DFT results

SnVSe₂ (P-6m2, #187) | HSE06 | computed band gap: 0.00 eV
TlY(SO₄)₂ (C2/m, #12) | HSE06 | computed band gap: 6.77 eV
La9B3C6I5 (Pmmn) | r2SCAN | computed band gap: 0.00 eV
CeYCl₃ (C2/m, #12) | HSE06 | computed band gap: 1.11 eV
Au₂GeSiS₄ (Fmm2, #42) | SCAN | computed band gap: 1.15 eV
Ba2BiSb (Amm2) | HSE06 | computed band gap: 0.00 eV
Ba₂CoN₂ (I4/mmm, #139) | r2SCAN | computed band gap: 0.00 eV
Tl3HoI6 (C2) | HSE06 (remark: 4f levels left out) | computed band gap: 3.26 eV
GeHfO₃ (Pm-3m, #221), at 9 GPa | r2SCAN | computed band gap: 1.89 eV
Cs₂PdBi₂ (Cmcm, #63) | r2SCAN+rVV10 | computed band gap: 0.80 eV
RhAgP2O8 (C2/m), +1% biaxial strain in the (001) plane | MS-PBEl | computed band gap: 0.00 eV
paraelectric lithium niobate | r2SCAN | computed band gap: 2.97 eV [observed: LiNbO3 (R3c): optical gap = 3.85 eV (single crystal, congruent composition, absorption edge at 322 nm)]
Ba2GaO3Br (P4/nmm), at 9 GPa | ωB97X | computed band gap: 8.60 eV
Rb(HF)(H₂PO₄) (Pna2₁, #33) | HSE06 | computed band gap: 7.61 eV
GaAlAsSb (Cm, #8), (010) slab, 8.0 Å thick film | r2SCAN | computed band gap: 0.00 eV
Ba₂HgAs₂ (Cmc2₁, #36), -2.4% (001) biaxial strain | M08-SO | computed band gap: 1.79 eV
KCu₃O₂ (P-3m1, #164) | DD-r2SCANH with spin-orbit coupling | computed band gap: 3.24 eV
Tl₈S₃I₂ (C2/m, #12) | r2SCAN+rVV10 | computed band gap: 1.16 eV
IrCuC₄ (Cmmm, #65) | HISS | computed band gap: 0.00 eV
BaLiAgGa (P2/m), 1 + 1 superlattice | WC | computed band gap: 0.00 eV
AcCu₂GaS₄ (I222, #23) | HSE06 | computed band gap: 1.61 eV
TiCu₂ (Cmcm, #63), (100) slab, 15.7 Å thick film | MS-PBEl | computed band gap: 0.00 eV
SrCa₂V₂O₈ (R-3, #148) | r2SCAN | computed band gap: 4.09 eV
orthorhombic CaGe₂O₅ | DD-RSH-CAM | computed band gap: 6.35 eV